trigonal CsNi2S3 (cesium nickel sulfide) in P-3m1
functional: r²SCAN shifted to the HSE06 gap
n_∞: 2.93
electronic dielectric constant: 8.61
RI at 589 nm: 3.28
optical birefringence (λ → ∞): 0.843
optical anisotropy Δn (589 nm): 0.865
E_onset (direct absorption, α = 1/μm): 1.54 eV

orthorhombic Bi2NpMoO8 (bismuth neptunium molybdenum oxide) in Cmmm
functional: r²SCAN shifted to the HSE06 gap
n_∞: 2.62
electronic dielectric constant: 6.85
RI at 589 nm: 2.84
optical birefringence (λ → ∞): 0.108
optical anisotropy Δn (589 nm): 0.062
E_onset (direct absorption, α = 1/μm): 1.54 eV